| Crystal | Symmetry | System | Theory | Remark | Result |
|---|---|---|---|---|---|
| KLiBr$_2$ | No. 63 | - | r2SCAN+rVV10 | - | field gradient Vzz (K) 0.64 ×10²¹ V/m²; field gradient's asymmetry (K) 0.29; quadrupole coupling size (K) 0.940 MHz; highest NQR line (K) 0.476 MHz; field gradient Vzz (Li) -0.038 ×10²¹ V/m²; field gradient's asymmetry (Li) 0.88 |
| film of IrSi on AlN(10-10) | - | - | r2SCAN with HSE06 band edges | this method failed its lab check | electron barrier 2.38 eV; hole barrier 3.23 eV |
| Lu2Rh5B4 | Fmmm | - | HSE06 hybrid DFT | - | density of states within about 0.4 eV of the Fermi level 0.231 states/eV per atom |
| Zr$_5$Ge$_{0.75}$Ga$_{2.25}$ | No. 193 | chemically disordered alloy | r2SCAN meta-GGA | - | volume 20.3 Å³/atom |
| lead titanate (PbTiO$_3$) | No. 15 | Nb-on-Ti substitution (NbTi), Wyck. 4e, frac. coords [0, 0.7, 0.25] | r2SCAN with HSE06 band edges | - | zero phonon line (hole capture at charge 0) 3.22 eV; relaxation energy (hole capture at charge 0) 0.84 eV; mean phonon energy (hole capture at charge 0) 67 meV; lower bound on the Huang Rhys factor (hole capture at charge 0) 12.5; classical barrier to nonradiative capture (hole capture at charge 0) 1.70 eV; emission peak if radiative (hole capture at charge 0) 2.39 eV |
| amorphous Sn69In24Al7 oxide | - | - | r2SCAN+rVV10 | a learned potential made the glass | harmonic heat capacity (500 K) 0.449 J/(g K); harmonic heat capacity (600 K) 0.464 J/(g K) |
| In$_4$Al$_3$Sb$_6$As | No. 160 | - | DFT (PBEsol) | - | lowest optical phonon at the zone centre (negative if imaginary) 21.83 cm⁻¹ |
| strontium zirconate (SrZrO$_3$) | No. 74 | - | r2SCAN meta-GGA | - | calculated least direct gap 4.27 eV |
| Cu$_2$HfGa(11-20) surface | No. 194 | - | r2SCAN meta-GGA | - | work function 4.73 eV |
| Al3InS6 | Cm | - | r2SCAN meta-GGA | without LO-TO splitting | highest zone-center phonon frequency 520 cm-1 |
| Cu3Au-type Pt$_3$In | - | Sn-on-Pt substitution (SnPt), on 1 of 24 sublattice sites | SOGGA | doubtful | substitution energy -0.72 eV |
| Rb3Sc2F9 | R-3c | - | r2SCAN shifted to the HSE06 gap | - | refractive index at long wavelengths 1.46; electronic permittivity 2.14; refractive index at 589 nm 1.47; birefringence at long wavelengths 0.021; birefringence at 589 nm 0.022; Abbe number 91 |